We ran r²SCAN on Pd$_{6}$Au$_{5}$Zn (Cmmm, No. 65) and found that its intensity reflection coefficient at 450 nm is 53 %, its intensity reflection coefficient at 550 nm is 61 %, its intensity reflection coefficient at 633 nm is 65 % and its intensity reflection coefficient at 650 nm is 65 %.